## LaCuGa (space group C2/m)
r²SCAN results
bulk modulus: 59 GPa

## Fe₄NaSb₁₂ (space group Cm, #8)
r²SCAN results
bulk modulus: 49 GPa
measured: Fe4NaSb12 (filled skutterudite, Im-3): bulk modulus = 85 GPa (compression to 9.5 GPa)

## CuNb₂Pt (space group P4/mmm, #123)
r²SCAN results
bulk modulus: 208 GPa

## cubic vacancy-ordered double perovskite I₆Rb₂Sn
r²SCAN results
bulk modulus: 11 GPa